## Sr-Mg-Ir compound SrMg₅Ir₂ (space group Immm)
r²SCAN results
cell volume (16 atoms): 353.8 Å³

## Er-Au compound ErAu₂ (space group I4/mmm)
OFR2 results
volume of the unit cell (Z = 2): 118.7 Å³
volume per atom: 19.79 Å³